Simulation summary

cubic Au3Ge2Si3P6 (I-43m), temperature: 300 by Boltzmann equation in PET-MAD, on a structure that the potential relaxed and DFT didn't -> share of the lattice thermal conductivity that is tunnelling between modes at 300 K by the Boltzmann equation in a learned potential 41.00 %, share of the heat-carrying phonons' scattering that is by four-phonon collisions at 300 K by the Boltzmann equation in a learned potential 15.0 %, free path beyond which half of the heat is carried at 300 K by the Boltzmann equation in a learned potential 1.7 nm, lattice thermal conductivity along a at 300 K by the Boltzmann equation in a learned potential 0.49 W/(m K), lattice thermal conductivity along b at 300 K by the Boltzmann equation in a learned potential 0.49 W/(m K), lattice thermal conductivity along c at 300 K by the Boltzmann equation in a learned potential 0.49 W/(m K)
orthorhombic dysprosium copper sulfide DyCuS2 (Pnma), temperature: 300 by Boltzmann equation in PET-OMat, on a structure that the potential relaxed and DFT didn't -> share of the lattice thermal conductivity that is tunnelling between modes at 300 K by the Boltzmann equation in a learned potential 15.00 %, share of the heat-carrying phonons' scattering that is by four-phonon collisions at 300 K by the Boltzmann equation in a learned potential 20.0 %, free path beyond which half of the heat is carried at 300 K by the Boltzmann equation in a learned potential 16.7 nm, lattice thermal conductivity along a at 300 K by the Boltzmann equation in a learned potential 1.09 W/(m K), lattice thermal conductivity along b at 300 K by the Boltzmann equation in a learned potential 1.71 W/(m K), lattice thermal conductivity along c at 300 K by the Boltzmann equation in a learned potential 1.26 W/(m K)